Calculated properties

Crystal; Space group; Theory; V/N [Å3/atom]
Li₃BiO₄; #217; DFT-HSE06; 10